Computed values

Formula & Symmetry & Case & Theory & Remark & Result & measured \\
\hline
KNiAl$_{2}$(PO$_{4}$)$_{3}$·2H$_{2}$O & No. 15 & at 300 K & r²SCAN+U & - & κ$_{lat}$ (grain size 100 nm) 1.8 W/(m K); isochoric volumetric heat capacity 2.25 MJ/(m³ K) & - \\
F$_{8}$InNa$_{5}$ & No. 166 & started as C2/m & WC & doubtful: it includes the strain energy of another functional's geometry & energy per atom referenced to the R$\bar{3}$m structure 0.04 meV/atom & - \\
O$_{4}$PdRa$_{2}$ & No. 139 & - & r²SCAN & - & interband part of Im ε(ω) at a photon energy of 3 eV 2.3; interband part of Im ε(ω) at a photon energy of 5 eV 1.6 & - \\
ordered CoGa$_{0.8}$Al$_{0.2}$ & No. 123 & (101) facet, 11.1 Å film & r²SCAN & doubtful & work function Φ 4.25 eV & - \\
cubic Laves phase uranium dialuminide & - & Lu-on-U substitution (Lu$_{\mathrm{U}}$), 1 in 8 & GGA-PBEsol & - & average DOS within approximately ±0.4 eV of the Fermi level 1.703 states/eV per atom; degree of spin polarisation around E$_{F}$ 42.06 %; M$_{tot}$ per cell 15.84 μ_B; largest atomic spin magnetic moment 1.924 μ_B & - \\
Au$_{4}$GaSb$_{2}$Sn & No. 139 & - & HSE06 & - & computed energy gap 0.00 eV & - \\
AuSnAs & C2 & electrons & HSE06 with spin–orbit coupling & - & (S²σ/τ)_max at T = 300 K 21 ×10¹⁰ W/(m K² s); (S²σ/τ)_max at T = 600 K 59 ×10¹⁰ W/(m K² s); (S²σ/τ)_max at T = 900 K 96 ×10¹⁰ W/(m K² s) & - \\
orthorhombic iodine & - & - & MGGAC & - & computed energy gap 1.66 eV & band gap = 1.3 eV \\